Computed values

With PET-OMat-S (machine-learned potential), we obtain for RhIrO4 (Cmmm) a unit cell volume of 129.8 Å³ and a number of formula units Z of 2. With r²SCAN+rVV10, we obtain for TlC₄Br (Immm) a unit cell volume (24 atoms) of 418.8 Å³. Calculations on YGa (Cmcm) with revPBE yield a unit cell volume (Z = 4) of 197.0 Å³. Calculations on BaCaSeTe (Cm) with PBEsol yield a cell volume of 1062 Å³ and a number of formula units Z of 8.